Simulation summary

Pb4I3Br5 (space group P3m1)
functional: HSE06
computed bandgap: 3.01 eV

Pd1 Se1 (space group #135), on the r2SCAN structure
functional: PBE0
computed bandgap: 1.48 eV
observed: Pd1 Se1 (B34, P42/m): band gap = 0.2 eV (polycrystal, thermal gap, n-type)

Bi1 Ga1 O5 Sn1 (space group #15)
functional: HSE06
computed bandgap: 3.16 eV

BaAg2As2 (space group I4/mmm)
functional: HSE06
computed bandgap: 0.00 eV